Hf3Se2Te4 (space group P-3m1) by HSE06+D3(BJ) → volume of the unit cell 239.3 Å³, number of formula units Z 1, volume per atom 26.59 Å³